Task: estimate the GGA-PBEsol result for CsCl-type ruthenium monoaluminide (at 6 GPa) (remark: without LO-TO splitting).
Answer: top optical phonon 339 cm-1

Q: What does r²SCAN give for LiOsO$_{2}$F$_{2}$ [I4$_{1}$md, No. 109]?
A: The computed band gap is 0.24 eV.

Task: estimate the GGA-PBEsol result for Sr$_{2}$PdAg$_{3}$ intermetallic [Cm, No. 8].
Answer: phonon-limited resistivity at 300 K 11.9 μΩ cm

Q: What does r2SCAN+rVV10 give for lutetium tritelluride (LuTe$_{3}$) [P2$_{1}$/m, No. 11]?
A: The net moment is 0.00 μB/atom.

Q: What does SCAN give for Pb2MgSe2Te [I4/mmm] (remark: doubtful: it includes the strain energy of another functional's geometry)?
A: The energy of formation is -0.71 eV/atom.

Task: estimate the r2SCAN+rVV10 result for HgNO3 [C2/m].
Answer: density 5.75 g/cm³ and cohesive energy 3.19 eV/atom

Q: What does r²SCAN give for ordered Hf$_{0.5}$Ti$_{0.5}$O$_{2}$ [I4$_{1}$/a, No. 88]?
A: The computed least direct gap is 3.84 eV.

Q: What does r²SCAN give for paraelectric barium aluminum oxide?
A: The density is 4.07 g/cm³, the energy above competing phases is -20 meV/atom and the cohesive energy is 6.26 eV/atom.
Measurements on BaAl2O4 (P63) find a density of 3.99 g/cm³.

Q: What does r2SCAN+rVV10 with independent particles and HSE06's gap give for ZnP3S3 [P-1]?
A: The electronic permittivity by independent particles is 6.98, the spread of the onset of absorption between polarisations is 1.34 eV, the limiting solar efficiency of a film 500 nm thick is 27.9 % and the absorption coefficient at 589 nm is 4.83 per μm.

Q: What does GGA-PBEsol give for wurtzite boron monophosphide (at 4 GPa)?
A: The elastic constant C13 is 37.27 GPa, the elastic constant C33 is 493.1 GPa, the elastic constant C44 is 136.1 GPa, the Poisson's ratio (Hill average) is 0.150, the longitudinal speed of sound in a polycrystal is 11.54 km/s and the transverse speed of sound in a polycrystal is 7.405 km/s.
When BP (F-43m) at ambient pressure is measured, the Poisson's ratio is 0.19.

Q: What does r²SCAN give for Li$_{4}$Sr$_{3}$Ge$_{2}$N$_{6}$ [C2/m, No. 12]?
A: The density is 4.46 g/cm³, the energy above competing phases is -14 meV/atom and the cohesive energy is 3.94 eV/atom.

Q: What does PBEsol+DMFT at 600 K with a fixed double counting, paramagnetic give for the chromium iron tin germanide CrFe$_{2}$SnGe$_{2}$ [Cmmm, No. 65] (double counting: fixed, kelvin: 600)?
A: The paramagnet's gap by DMFT is 0.0 eV, the lasting local moment by DMFT is 1.9 μB and the instantaneous local moment by DMFT is 2.66 μB.

Q: What does rSCAN give for LaBiGa2O6 [P4/mmm] (at 10 GPa)?
A: The computed smallest direct gap is 3.358 eV.

Q: What does HSE give for CsHfF5 [P4/mmm]?
A: The computed least direct gap is 8.71 eV.

Q: What does r²SCAN give for Gd6O7NF [Cm]?
A: The volume is 14.6 Å³/atom.

Task: estimate the LDA result for hcp Cd [P63/mmc].
Answer: density of states within about 0.2 eV of the Fermi level 0.212 states/eV per atom and mean Fermi velocity 14.40 10⁵ m/s

Q: What does PBE+D3(BJ) give for brucite-type H$_{2}$CdO$_{2}$ (-2.4% biaxial strain in the (0001) plane, other dimensions held)?
A: The computed smallest direct gap is 2.111 eV.

Q: What does DD-r2SCANH with spin-orbit coupling give for plumbous chloride (PbCl$_{2}$) [Fm$\bar{3}$m, No. 225]?
A: The computed band gap is 4.39 eV.
Measurements on PbCl2 (orthorhombic, Pnma) find a band gap of 4.86 eV (5 K, from n=1 and n=2 excitons, assumed hydrogenic, exciton series).

Task: estimate the LDA result for the strontium antimonide SrSb [P$\bar{6}$2m, No. 189].
Answer: volume 34.5 Å³/atom

Task: estimate the GGA-PBEsol result for ordered ZnSe$_{0.5}$Te$_{0.5}$ [R3m, No. 160].
Answer: computed band gap 0.51 eV
As measured, ZnSe0.5Te0.5 (alloy, F-43m) has a band gap of 2.12 eV.

Task: estimate the r2SCAN+rVV10 result for the protactinium titanium antimonide Pa$_{3}$TiSb$_{5}$ [P6$_{3}$/mcm, No. 193].
Answer: volume 24.9 Å³/atom

Task: estimate the Boltzmann equation in PET-MAD (on a structure that the potential relaxed and DFT didn't) result for the cesium cadmium phosphide Cs$_{4}$CdP$_{2}$ [R$\bar{3}$m, No. 166] (temperature: 300).
Answer: mean lattice thermal conductivity at 300 K by the Boltzmann equation in a learned potential 0.50 W/(m K), lattice thermal conductivity in its best direction at 300 K by the Boltzmann equation in a learned potential 0.50 W/(m K), lattice thermal conductivity in its worst direction at 300 K by the Boltzmann equation in a learned potential 0.40 W/(m K), ratio of the best direction's lattice thermal conductivity to the worst's at 300 K by the Boltzmann equation in a learned potential 1.41, mean lattice thermal conductivity with one isotope of each element at 300 K by the Boltzmann equation in a learned potential 0.50 W/(m K) and mean width of the phonons, as a share of their frequency, at 300 K by the Boltzmann equation in a learned potential 6.9 %

Task: estimate the r²SCAN result for Ti$_{3}$Re$_{4}$Ni$_{2}$ intermetallic [I4/mmm, No. 139].
Answer: bulk modulus 255 GPa

Q: What does PBEsol with the coupling to phonons give for CaZnPb intermetallic [P6$_{3}$mc, No. 186]?
A: The Sommerfeld coefficient γ is 1.13 mJ/(mol K²).